First-principles data

| Formula | Space group | Method | Cell volume V [Å³] | Number of atoms in the cell |
|---|---|---|---|---|
| Zr₂TiNbN₄ | No. 99 | r2SCAN meta-GGA | 89.35 | 8 |